| formula | symmetry | functional | result |
|---|---|---|---|
| In2AsSb | R3m | GGA-PBEsol | unit cell volume (hexagonal axes) 752.9 Å³; number of formula units Z 6; volume per atom 31.37 Å³ |
| cubic lithium peroxide (LiO) | No. 225 | r²SCAN | unit cell volume 63.59 Å³; number of atoms in the cell 8 |